Calculated properties

compound; space group; system; functional; tensile surface stress averaged over directions [N/m]
rhombohedral CdGa₄Sb₄S(112̄0) slab; #160; CdGa₄Sb₄S-terminated, with CdGa₄Sb₄S beneath; r2SCAN+rVV10; 0.4
HfPdGe; P21/m; (100) surface, ending in Hf over Pd; DFT (r2SCAN); 0.0
Mn2Ir; Cmcm; (001) surface, ending in Mn2Ir over Mn2Ir; DFT (r2SCAN); 0.5
CoC2O4·2H2O; C2/c; (100) surface, ending in H over O; r2SCAN+U+rVV10; 0.1
Ba2SrSnSe4; P2/m; (111) surface, ending in Ba2SrSnSe4 over Ba2SrSnSe4; r2SCAN+rVV10; 0.3
rhombohedral CaAu₃Al₇(0001) slab; #167; terminated by half a layer of Ca, with 3 Al beneath; DFT (r2SCAN); 0.2
C6H2Cl3OTl; C2/c; (001) surface, ending in H over Cl; r2SCAN+rVV10; 0.1
Ti5VC3; C2/m; (010) surface, ending in 3 Ti over Ti4V2C6; DFT (r2SCAN); 1.3
orthorhombic zirconium digermanide(0 0 1) slab; #63; terminated by half a layer of ZrGe₂, with ZrGe₂ beneath; DFT (r2SCAN); 1.8
tetragonal BaZn₂P₂(1 0 3) slab; #139; Zn-terminated, with P beneath; DFT (r2SCAN); 0.9
tetragonal RuPdAl₂(1 0 0) slab; #123; terminated by half a layer of Al, with RuPd beneath; DFT (r2SCAN); 1.4
NdPt2; Fd-3m; (331) surface, ending in half a plane of Pt over Nd; DFT (r2SCAN); 1.7